GFN1-xTB (tight binding) gives Nb2Mo3Se10 in Cm (remark: doubtful: it relaxed to a cell whose proportions differ from the given one's by over 8%) a conventional cell volume of 559.7 Å³, a number of atoms in the cell of 30 and a volume per atom of 18.66 Å³. r2SCAN+rVV10 gives RbTcO4 in Pbcn a unit cell volume (Z = 4) of 453.6 Å³.